First-principles data

r²SCAN gives In5S7 (C2/m) a resistivity at 300 K of a square wire 8 nm wide in r2SCAN, with any correction for spin-orbit coupling of 62.5 μΩ cm, a Drude lifetime of the electrons at 300 K of 9.13 fs, a phonon-limited resistivity at 77 K by Ziman's formula in r2SCAN, with any correction for spin-orbit coupling of 19.17 μΩ cm, a plasma energy in r2SCAN of 2.21 eV, a rise of the phonon-limited resistivity with temperature at 300 K in r2SCAN, with any correction for spin-orbit coupling of 0.360 % per K and a ratio of the highest to the lowest resistivity by direction in r2SCAN, with any correction for spin-orbit coupling of 43.69.

r²SCAN predicts that a (101)-oriented surface of SnGaAu2La (P4/nmm) (2 La termination above AuGa and, on the other side, AuGa termination above Au) has a mean surface energy of 1.05 J/m² and a mean tensile surface stress averaged over directions of 0.9 N/m.

rVV10 gives Sn2As2Te5 (P-3m1) (-1% (0001) biaxial strain) an energy relative to the unstrained cell of 1.387 meV/atom and a mean in-plane stress, positive in tension of -0.727 GPa.

HSE06 + spin-orbit coupling predicts that p-type transport in Zn2Sr2As3 (C2/m) has a highest power factor over relaxation time (300 K) of 8.0 ×10¹⁰ W/(m K² s), a highest power factor over relaxation time (600 K) of 15 ×10¹⁰ W/(m K² s) and a highest power factor over relaxation time (900 K) of 20 ×10¹⁰ W/(m K² s).

HSE06 gives PtCu3 (Pm-3m) (+1.2% biaxial strain in the (001) plane) a lowest optical phonon at the zone centre (negative if imaginary) of 133.6 cm⁻¹.

PBEsol predicts that MoZr2N2 (P4/nmm) has a magnetic moment of 0.00 μB/atom.

r²SCAN gives GaCu2Li4Ge (P-4m2) a field gradient Vzz (Cu) of 1.18 ×10²¹ V/m², a field gradient's asymmetry (Cu) of 0.89, a quadrupole coupling size (Cu) of 6.30 MHz, a highest NQR line (Cu) of 3.54 MHz, a field gradient Vzz (Ga) of -1.34 ×10²¹ V/m² and a field gradient's asymmetry (Ga) of 0.00.

r²SCAN gives GaCrNbC (P-6m2) a field gradient Vzz (Nb) of 4.85 ×10²¹ V/m², a field gradient's asymmetry (Nb) of 0.00, a quadrupole coupling size (Nb) of 37.5 MHz, a highest NQR line (Nb) of 6.25 MHz, a field gradient Vzz (Cr) of 1.07 ×10²¹ V/m² and a field gradient's asymmetry (Cr) of 0.00.

r²SCAN predicts that K2Cu(SO4)2·6H2O (P21/c) has an elastic constant (C44) of 10.6 GPa, an elastic constant (C55) of 18.4 GPa, an elastic constant (C66) of 9.7 GPa, an elastic constant (C15) of -5.9 GPa, an elastic constant (C25) of 1.8 GPa and an elastic constant (C35) of -1.9 GPa.

r²SCAN predicts that KAuN4O12 (P21/c) has an isochoric specific heat at 298 K of 0.582 J/(g K).

HSE06 predicts that WU3K2O12 (P-1) has a calculated band gap of 2.86 eV.

HSE06 gives a random solid solution of Sc0.625Lu0.375VO4 (I41/amd) a calculated band gap with spin-orbit coupling of 4.26 eV and a calculated gap bowing of 0.08 eV.

r²SCAN predicts that Eu7Cl2F12 (P-6) has an isochoric specific heat at 298 K of 0.354 J/(g K).

LDA predicts that delafossite GaCuO2 (R-3m) ((10-10)-plane biaxial strain: +1%, cell clamped out of plane) has a lowest optical phonon at the zone centre (negative if imaginary) of 124.2 cm⁻¹.

r²SCAN gives Ga4Pt6Sr (P-6m2) an electrons per atom (filled shells, Pt 5d) of 9.0, a band centre from the Fermi level (filled shells, Pt 5d) of -3.58 eV, an electrons per atom (filled shells, Ga 4s) of 1.2, a band centre from the Fermi level (filled shells, Ga 4s) of -7.32 eV, an electrons per atom (filled shells, Ga 4p) of 2.2 and a band centre from the Fermi level (filled shells, Ga 4p) of -4.28 eV.

r²SCAN gives Zr2HfN4 (Cmc21) an electronic permittivity by r2SCAN of 11.10.